First-principles data

Crystal  Symmetry  Functional  Unit cell volume (6 atoms) [Å³]
CdRbAs  P4/nmm  r2SCAN+rVV10  172.9